DFT results

Crystal  Symmetry  Method  Pressure derivative of the band gap [meV/GPa]  Computed dE_g/d ln V [eV]  Computed a_V (lowest direct gap) [eV]  Bulk modulus B [GPa]
LiMg4Os2H13  P63/mmc  DFT-r2SCAN  18.1  -1.24  -1.24  68.4
Ta2NbO7F  #65  DFT-r2SCAN  11.3  -2.80  -3.42  249